DFT results

Crystal & Space group & System & Method & Result \\
\hline
RuMo5N6 & P-3m1 & - & DFT-PBEsol & density of states within about 0.4 eV of the Fermi level 0.610 states/eV per atom \\
Ti-doped WS$_2$ (10^15.6 cm⁻³) grown at 900 °C with an anion share of 0 & - & - & VASP (PBEsol) & log10 of the holes per cm³ 15.44; supersaturation -0.483 eV \\
orthorhombic TiW & Cmmm & under biaxial strain of -1% in the (001) plane & DFT (LDA) & density of states within about 0.2 eV of the Fermi level 1.387 states/eV per atom; mean Fermi velocity 4.120 10⁵ m/s \\
tetragonal NaCdSi & P4/nmm & - & PET-MAD-S 1.6 (machine-learned potential) & lowest optical phonon at the zone centre (negative if imaginary) 76.24 cm⁻¹ \\